CdGa2P4Si (I-42m), temperature: 300 by hybrid DFT (HSE06) → BTE-predicted c-direction phonon thermal conductivity κ_ph at 300 K in HSE06 22.21 W m⁻¹ K⁻¹
Ti4Ge3SiO16 (P-42m), temperature: 300 by hybrid DFT (HSE06) → BTE-predicted c-direction phonon thermal conductivity κ_ph at 300 K in HSE06 15.15 W m⁻¹ K⁻¹
CaMg2P2 (P-3m1), temperature: 300 by hybrid DFT (HSE06) → BTE-predicted c-direction phonon thermal conductivity κ_ph at 300 K in HSE06 7.32 W m⁻¹ K⁻¹
Ca3V2O8 (tricalcium divanadate) (C2/c), temperature: 300 by hybrid DFT (HSE06) → BTE-predicted c-direction phonon thermal conductivity κ_ph at 300 K in HSE06 1.93 W m⁻¹ K⁻¹ [experiment: Ca3V2O8 (R3c): thermal conductivity 0.014 W/(cm K) (single crystal)]